When CrO(OH) [P41, tetragonal] is calculated with r²SCAN+rVV10, the volume of the conventional unit cell is 136.8 Å³, the number of atoms in the cell is 16 and the volume per atom is 8.550 Å³.
We ran r²SCAN+rVV10 on MnCo2 [Fd-3m, cubic] and found that its cell volume (Z = 8) is 290.4 Å³ and its volume per atom is 12.10 Å³.
When ScNi4Si [Cmmm, orthorhombic] is calculated with r2SCAN meta-GGA, the unit cell volume (Z = 2) is 150.0 Å³.
When AuIn [Imma, orthorhombic] is calculated with DFT (PBEsol), the unit cell volume is 162.8 Å³, the number of atoms in the cell is 8 and the volume per atom is 20.35 Å³.
When ScInS3 [P2/m, monoclinic] is calculated with HSE06 hybrid DFT, the volume of the conventional unit cell is 287.8 Å³, the number of atoms in the cell is 10 and the volume per atom is 28.78 Å³.
We ran rigid-ion Morse (force field) on SnGeO4 [Pmmm] and found that its cell volume V is 128.3 Å³ and its number of formula units Z is 2.
We ran r2SCAN meta-GGA on TiAg2F8 [P-3m1] and found that its volume of the unit cell (Z = 1) is 153.2 Å³.
When ScIr2In [P4/mmm, tetragonal] is calculated with r2SCAN meta-GGA, the unit cell volume (4 atoms) is 66.04 Å³.
When Y3AlO6 [R3, rhombohedral] is calculated with r2SCAN meta-GGA, the unit cell volume (hexagonal axes) is 377.7 Å³ and the number of atoms in the cell is 30.
When Pd8Au [I4/mmm, tetragonal] is calculated with EAM (force field), the volume of the conventional unit cell is 269.4 Å³, the number of formula units Z is 2 and the volume per atom is 14.97 Å³.
We ran DFT (PBEsol) on HfRe2 [P63/mmc, hexagonal] and found that its unit cell volume is 201.8 Å³ and its number of formula units Z is 4.
We ran TM on In2HfBr2I4 [C2/m, monoclinic] and found that its unit cell volume is 639.1 Å³, its number of formula units Z is 2 and its volume per atom is 35.50 Å³.